With r2SCAN, we obtain for Ti2CuN [P6_3/mmc, No. 194] a crystallographic density Dx of 5.81 g cm⁻³, a signed distance to the hull of all other phases (positive above) of 108 meV atom⁻¹, a cohesive energy per atom of 5.50 eV per atom and a density of states at the Fermi energy of 0.42 per eV per atom.

With PBEsol, we obtain for ordered Si0.5Ge0.5O2 [Pmn2_1, No. 31] a reciprocal of the direction-averaged inverse hole effective mass of 1.250 m_e.